Computed values

rhombohedral MgCrTi(PO4)3 (R3c, no. 161); r2SCAN+U (on a learned potential's structures, which DFT didn't relax again where its forces were small, with any size correction from that potential's own relaxations); 3D migration barrier of interstitial H: 0.914 eV